First-principles data

Task: estimate the vdW-DF3-opt1 result for R-Nb$_2$O$_5$.
Answer: unit-cell volume (Z = 2) 195.7 Å³

Task: estimate the rev-vdW-DF2 result for YbGeBiCl (R3m, no. 160).
Answer: cell volume (hexagonal axes, Z = 3) 344.7 Å³ and volume per atom 28.73 Å³

Task: estimate the BEEF-vdW result for ScZrY$_2$P$_2$ (Immm, no. 71).
Answer: cell volume V (12 atoms) 249.3 Å³ and volume per atom 20.77 Å³

Q: What does N12 give for WTiHf$_4$ (Amm2, no. 38)?
A: The unit cell volume (Z = 2) is 236.7 Å³ and the volume per atom is 19.73 Å³.

Q: What does PET-MAD-S 1.6+D3(BJ) (machine-learned potential) give for AlBN$_2$ (Pmn2$_1$, no. 31)?
A: The unit cell volume (Z = 2) is 63.43 Å³.

Q: What does PW91 give for hexagonal TiB$_2$?
A: The conventional cell volume (Z = 1) is 25.68 Å³ and the volume per atom is 8.560 Å³.

Q: What does LAK give for GaBP2 (P-4m2)?
A: The unit-cell volume is 64.41 Å³, the number of atoms in the cell is 4 and the volume per atom is 16.10 Å³.

Q: What does PET-OMat-S (machine-learned potential) give for ordered Ta$_{0.5}$Nb$_{0.5}$C (P4/mmm, no. 123)?
A: The unit cell volume is 45.31 Å³, the number of atoms in the cell is 4 and the volume per atom is 11.33 Å³.